HSE predicts that amorphous Si58Y35Al7 oxynitride with 30% N (remark: a learned potential made the glass) has a calculated bandgap with tail states of 4.445 eV.
HSE predicts that amorphous La52Al36Si12 oxide (remark: a learned potential made the glass) has a calculated bandgap with tail states of 5.249 eV.
HSE gives amorphous Si63Ta37 oxynitride with 12% N (remark: a learned potential made the glass) a calculated bandgap with tail states of 3.931 eV.
HSE gives Si0.41Al0.33Y0.26O1.705 glass (remark: a learned potential made the glass) a calculated bandgap with tail states of 5.626 eV.